* Cs2MgHg2S4 (Ibam): r2SCAN+rVV10 volume per atom 28.4 Å^3/atom
* rhombohedral MnAuSe2 (R-3m, No. 166): r²SCAN ΔEf -0.48 eV per atom
* orthorhombic zinc selenite (ZnSeO3) (Pnma, No. 62): r²SCAN root-mean-square displacement of zinc atoms along a at 298 K 0.091 Å, rms vibrational amplitude of Zn in the b direction at 298 K 0.092 Å, √⟨u_c²⟩ of Zn at 298 K 0.101 Å, root-mean-square displacement of selenium atoms along a at 298 K 0.070 Å, rms vibrational amplitude of Se in the b direction at 298 K 0.078 Å, √⟨u_c²⟩ of Se at 298 K 0.070 Å
* orthorhombic V2Rh3 (Immm, No. 71), at 16 GPa: GGA-PBEsol volume per atom 12.6 Å^3/atom